{"compound": "Au2CuMg8", "space_group": "C2/m, No. 12", "method": "DFT-r2SCAN", "DOS(E_F) (with SOC) [per eV per atom]": 0.29}
{"compound": "CoGa2S4", "space_group": "I-4", "method": "DFT-r2SCAN", "electric field gradient V_zz at Co [×10²¹ V/m²]": 1.39, "η_Q(Co)": 0.01, "absolute value of the nuclear quadrupole coupling constant of cobalt [MHz]": 14.1, "highest nuclear quadrupole resonance frequency of cobalt [MHz]": 3.02, "electric field gradient V_zz at S [×10²¹ V/m²]": -9.79, "η_Q(S)": 0.58}
{"compound": "Zn2ScLa", "space_group": "Fm-3m, No. 225", "method": "DFT-r2SCAN", "atomic volume [Å³/atom]": 22.8}
{"compound": "RhMnP", "space_group": "P-62m, No. 189", "method": "DFT-r2SCAN", "percentage change in lattice constant a for a volume change of 1%": 0.30, "% change in c per 1% change in cell volume": 0.41}
{"compound": "GaLa5Te4", "space_group": "I4/m, No. 87", "method": "r2SCAN+rVV10", "redness minus yellowness (a* − b*)": -7.7}
{"compound": "ordered Hf0.5Ti0.5W7", "space_group": "Cmmm, No. 65", "system": "Hf_W^{0} (site 1 of 6), 32-atom cell", "method": "DFT-PBEsol", "D(E) averaged from about 0.4 eV below to about 0.4 eV above E_F [states/eV per atom]": 0.520}
{"compound": "RuV4Nb", "space_group": "Amm2, No. 38", "method": "OFR2", "D(E) averaged from about 0.4 eV below to about 0.4 eV above E_F [states/eV per atom]": 1.019}
{"compound": "C40 TaSi2", "space_group": "P6222, No. 180", "experiment": "Debye temperature 465 K (calorimetric, low-temperature specific heat)", "method": "DFT-r2SCAN", "phonon cut-off frequency ν_max [cm-1]": 417, "phonon band centre [cm-1]": 261, "first-moment Debye temperature [K]": 501, "zero-point energy [meV per atom]": 48.5, "constant-volume specific heat capacity at 298 K [J/(g K)]": 0.274}
{"compound": "Mn2B3", "space_group": "Cmcm", "system": "spins ferromagnetic", "method": "DFT-PBEsol", "atomic volume [Å³/atom]": 7.6}
{"compound": "Sn3Au7Gd3", "space_group": "P63/m, No. 176", "method": "DFT-r2SCAN", "maximum spin moment within an atomic sphere [μ_B]": 7.07}
{"compound": "Zr2GaC", "space_group": "P63/mmc", "method": "DFT-r2SCAN", "absolute value of the nuclear quadrupole coupling constant of gallium [MHz]": 71.8, "highest nuclear quadrupole resonance frequency of gallium [MHz]": 35.9, "electric field gradient V_zz at C [×10²¹ V/m²]": 0.20, "η_Q(C)": 0.00}
{"compound": "NpCd2PbO6", "space_group": "R3, No. 146", "method": "r2SCAN shifted to the HSE06 gap", "direct optical absorption onset E_onset at 1 μm⁻¹ [eV]": 2.99, "calculated absorption onset relative to the band gap [eV]": 0.08, "direct optical absorption onset E_onset at 10 μm⁻¹ [eV]": 3.14, "direct absorption coefficient at 589 nm [per μm]": 0.00, "ideal PCE at 0.5 μm absorber thickness (direct transitions only) [%]": 4.6}
{"compound": "KCs3O", "space_group": "P63/mmc, No. 194", "method": "DFT-PBEsol", "atomic volume [Å³/atom]": 61.4}
{"compound": "V3MnO8", "space_group": "Cm, No. 8", "method": "r2SCAN+U", "elastic tensor component C44 [GPa]": 46.9, "elastic tensor component C55 [GPa]": 48.8, "elastic tensor component C66 [GPa]": 56.6, "elastic tensor component C15 [GPa]": 0.0, "elastic tensor component C25 [GPa]": -3.4, "elastic tensor component C35 [GPa]": 13.1}
{"compound": "SrMn3P4O14", "space_group": "P21/c, No. 14", "system": "at 300 K", "method": "r2SCAN+U", "frequency ω at which the normalized cumulative κ_L of 100 nm grains reaches 50% [cm-1]": 64, "frequency ω at which the normalized cumulative κ_L of 100 nm grains reaches 90% [cm-1]": 181}
{"compound": "Mg5Ga4Ge", "space_group": "P4/mmm", "method": "DFT-r2SCAN", "mean Bader atomic volume of magnesium [Å³]": 6.7, "mean Bader atomic volume of gallium [Å³]": 30.4, "mean Bader atomic volume of germanium [Å³]": 30.4}
{"compound": "Pt3Ni2Co2", "space_group": "C2/m, No. 12", "method": "r2SCAN with spin–orbit coupling", "magnetic anisotropy energy density [MJ/m³]": 3.13, "E_MAE [meV per magnetic atom]": 0.44, "anisotropy field [T]": 9.1, "magnetic hardness parameter κ": 2.29, "theoretical (BH)_max [kJ/m³]": 150, "spin magnetisation [T]": 0.87}
{"compound": "CsLi3I4", "space_group": "Pm", "method": "r2SCAN+rVV10", "average partial charge on cesium by Bader partitioning [e]": 0.82, "average partial charge on lithium by Bader partitioning [e]": 0.89, "average partial charge on iodine by Bader partitioning [e]": -0.87}
{"compound": "Co3Y2Si", "space_group": "R-3m, No. 166", "system": "(11-23) slab, no spin", "method": "DFT-PBEsol", "workfunction [eV]": 3.50}
{"compound": "ZrAl2Si", "space_group": "I-4m2", "method": "DFT-r2SCAN", "D(E) averaged from about 0.2 eV below to about 0.2 eV above E_F [states/eV per atom]": 0.210, "mean Fermi speed [10⁵ m/s]": 4.183, "Drude ħω_p (rms average over x, y and z) [eV]": 2.726, "ab-plane unscreened plasma frequency [eV]": 2.982, "unscreened plasma frequency along c [eV]": 2.124, "direction-averaged resistivity scaling figure of merit (ρ_0λ) [10⁻¹⁶ Ω m²]": 34.05}
{"compound": "BiSbTe3", "space_group": "P21/m, No. 11", "method": "HSE06 with spin–orbit coupling", "S_undoped(300 K) [μV K⁻¹]": -118, "S_undoped(600 K) [μV K⁻¹]": -59, "S_undoped(900 K) [μV K⁻¹]": -38}
{"compound": "VGaO3", "space_group": "P63/mmc, No. 194", "system": "(10-10) slab, terminated by GaO2 over V2O2", "method": "r2SCAN+U", "surface energy γ [J/m²]": 1.14}
{"compound": "PdBiBa2O6", "space_group": "C2/m, No. 12", "method": "DFT-r2SCAN", "elastic tensor component C11 [GPa]": 115, "elastic tensor component C12 [GPa]": 63.5, "elastic tensor component C13 [GPa]": 58.3, "elastic tensor component C22 [GPa]": 184, "elastic tensor component C23 [GPa]": 89.8, "elastic tensor component C33 [GPa]": 212}
{"compound": "Sn4HfS10", "space_group": "C2/m, No. 12", "method": "WC", "calculated minimum direct band gap [eV]": 0.996}
{"compound": "PtCuAsS2", "space_group": "Cmc21, No. 36", "system": "electron transport", "method": "r2SCAN with spin–orbit coupling", "remark": "The undoped crystal's own electrons and holes change the coefficient by 10 μV/K or more up to 10²⁰ per cm³ at 300 K, up to 10²⁰ at 600 K and up to 10²¹ at 900 K, and the second set's often at heavier doping and lower temperature too. Those values hang on the overlap, and on giving electrons and holes the same relaxation time. r2SCAN can close a real gap. HSE06 gives these bands a gap of 0.43 eV", "largest ratio of power factor to scattering time at room temperature [×10¹⁰ W/(m K² s)]": 12, "largest ratio of power factor to scattering time at 600 K [×10¹⁰ W/(m K² s)]": 32, "largest ratio of power factor to scattering time at 900 K [×10¹⁰ W/(m K² s)]": 46}
{"compound": "VTa5Sb2", "space_group": "P-4m2, No. 115", "method": "DFT-r2SCAN", "L* value": 80, "CIE 1976 a* coordinate": -1, "CIELAB b*": 1, "C* value in CIELAB color space": 2}
{"compound": "In2MgGeO6", "space_group": "R3, No. 146", "method": "DFT-r2SCAN", "effective e_33 along the optimum direction [C/m²]": 1.72, "maximum longitudinal piezoelectric coefficient d_33* [pC/N]": 7.3, "highest shear-mode piezoelectric charge coefficient [pC/N]": 6.1, "magnitude of the hydrostatic piezoelectric coefficient d_h [pC/N]": 7.3, "maximum longitudinal piezoelectric voltage coefficient g_33* [mV m/N]": 53.3, "(k_t²)_max [%]": 9.2}
{"compound": "SrCs2SiO4", "space_group": "Pca21, No. 29", "method": "DFT-r2SCAN", "enthalpy of formation [eV atom⁻¹]": -2.62}
{"compound": "In3PdPt12", "space_group": "P4/mmm, No. 123", "system": "V_In^{0} (site 1 of 2), 32-atom cell", "method": "DFT-r2SCAN", "average displacement of first-nearest-neighbor atoms away from the defect site [Å]": -0.062, "maximum host-atom displacement Δr_max [Å]": 0.101}
{"compound": "SnHfLa", "space_group": "P4/nmm, No. 129", "method": "DFT-r2SCAN", "DOS(E_F) (with SOC) [per eV per atom]": 0.51}
{"compound": "Sr2MgGe2O7", "space_group": "P-421m", "system": "F on O's site, site 4e at 0.36 0.86 0.73", "method": "r2SCAN with HSE06 band edges", "E(+1/-1) - E_VBM [eV]": 3.98, "E_CBM - E(+1/-1) [eV]": 1.52}
{"compound": "hexagonal BN", "system": "B_N–Be_B", "method": "PBE0", "E_b for (B_N–Be_B)^{0} formed from B_N^{0} + Be_B^{0} (positive if bound) [eV]": 2.23, "E_b for (B_N–Be_B)^{-1} formed from B_N^{0} + Be_B^{-1} (positive if bound) [eV]": -0.04, "E_b for (B_N–Be_B)^{-2} formed from B_N^{-1} + Be_B^{-1} (positive if bound) [eV]": -1.03}